r²SCAN gives LaCu3 (Pnma) an average Bader volume of La of 21.8 Å^3 and an average Bader volume of Cu of 16.1 Å^3. r²SCAN predicts that ScZr2InC (P4/mmm) has a V/N of 18.9 Å³ per atom. r2SCAN + SOC predicts that electrons in ScAgGe (P-62m) (remark: The undoped crystal's own electrons and holes change the coefficient by 10 μV/K or more up to 10²¹ per cm³ at 300 K, up to 10²¹ at 600 K and up to 10²¹ at 900 K, and the second set's often at heavier doping and lower temperature too. Those values, of which some even have their sign reversed, hang on the overlap, and on giving electrons and holes the same relaxation time. r2SCAN can close a real gap. HSE06 gives these bands no gap) has a Seebeck coefficient α for a doping density of 1e+18/cm³ at 300 K of -16 uV/K, a Seebeck coefficient α for a doping density of 1e+19/cm³ at 300 K of -16 uV/K, a Seebeck coefficient α for a doping density of 1e+20/cm³ at 300 K of -18 uV/K and a Seebeck coefficient α for a doping density of 1e+21/cm³ at 300 K of -11 uV/K. r2SCAN+U gives BaMnFeF7 (C2/c) a TC of 45 K, a mean-field critical temperature of 146 K, a paramagnetic Curie–Weiss temperature of -166 K and a total magnon bandwidth W_mag of 17 meV. HSE06+BSE predicts that B2Br3I3 (Pm) (at 8 GPa) has a binding energy Eb of the lowest-energy direct exciton of 0.532 eV. r2SCAN+rVV10 gives CsNaPtP2 (Cmcm) an electron DOS mass mde of 0.35 m₀, a conduction band effective density of states Nc at 300 K of 5.3e+18 cm⁻³, an energy separation between the two lowest conduction bands of 0.63 eV, a hole effective mass mh* of 0.38 m₀, a density-of-states mass md* for holes of 1.4 m₀ and a valence-band effective DOS at 300 K of 4.2e+19 cm⁻³. PBEsol predicts that Ir2CuAl (P4mm) has a bulk modulus B0 of 245 GPa. r²SCAN gives BaMgAg2Zn2 (P-3m1) a barium electric field gradient (Vzz) of -8.61 ×10²¹ V/m², a barium electric field gradient (EFG) asymmetry parameter of 0.00, a magnitude of the Ba quadrupole coupling constant of 49.1 MHz, a highest-frequency Ba NQR line of 24.6 MHz, a magnesium electric field gradient (Vzz) of 0.97 ×10²¹ V/m² and a magnesium electric field gradient (EFG) asymmetry parameter of 0.00. r2SCAN+U gives rhombohedral perovskite lanthanum chromite a crystal density of 6.75 g/cm^3 and a decomposition energy (negative if stable) of -125 meV per atom. Measurements on LaCrO3 (perovskite, Pnma) find a density of 6.74 g/cm³. r2SCAN+U+rVV10 predicts that Co3Si2O5(OH)4 (P31m) has an electron effective mass m* of 0.48 m₀. r²SCAN gives Mg2Ir2Zn3 (C2/m) a shortest Ir–Zn bond length of 2.53 Å and a shortest Mg–Ir bond length of 2.64 Å. HSE06 gives the (10-2) surface of C16H10AgClN2O4 (Pc) (outermost layer H, subsurface H and C, from the bulk band edges) a surface ionization energy of 6.21 eV. r2SCAN+U gives SrInMoF6 (P-31c) a fluorine electric field gradient (Vzz) of 7.00 ×10²¹ V/m² and a fluorine electric field gradient (EFG) asymmetry parameter of 0.28. r²SCAN gives K2NiF4-type barium orthoplumbate a 2p orbital population per O atom (occupied states) of 5.2 and an occupied O 2p band center relative to the valence band maximum of -1.24 eV. r2SCAN+U predicts that Fe3CrV4O16 (C2) has a hull distance of 13 meV per atom and a crystal density of 3.90 g/cm^3. r²SCAN gives EuAl3(BO3)4 (C2) a hull distance of 0.0 meV per atom, a cohesive energy of 6.58 eV/atom and a crystal density of 4.27 g/cm^3.